{"compound": "zinc-blende InSb", "space_group": "F-43m", "method": "r2SCAN", "cell volume V [Å³]": 281.9, "number of atoms in the cell": 8}
{"compound": "IrRuSi2Zr", "space_group": "No. 119", "method": "HSE06", "volume of the unit cell [Å³]": 153.3, "number of formula units Z": 2}
{"compound": "CuO7TaW", "space_group": "No. 1", "method": "r2SCAN+rVV10", "cell volume [Å³]": 945.6, "number of formula units Z": 8}
{"compound": "ice XI (water)", "method": "HSE06", "cell volume V [Å³]": 247.4, "number of atoms in the cell": 24, "volume per atom [Å³]": 10.31}
{"compound": "MgOZr3", "space_group": "No. 63", "method": "r2SCAN", "cell volume V (Z = 4) [Å³]": 370.2}
{"compound": "quartz (silica)", "space_group": "No. 154", "method": "non-SCC DFTB (tight binding)", "cell volume V [Å³]": 110.6, "number of formula units Z": 3}
{"compound": "GeMgO4Zn2", "space_group": "No. 25", "method": "HSE06", "unit cell volume [Å³]": 107.9, "number of atoms in the cell": 8}
{"compound": "potassium hexabromoselenate", "space_group": "No. 225", "method": "r2SCAN", "conventional cell volume (36 atoms) [Å³]": 1160, "volume per atom [Å³]": 32.21}